Simulation summary

## CuZn2F6 [Pnnm, orthorhombic]
r²SCAN+U results
μ_0M_s: 0.11 T

## Ni24Ir5 [I-43m, cubic]
DFT-r2SCAN results
μ_0M_s: 0.83 T
degree of spin polarisation at the Fermi energy: -66 %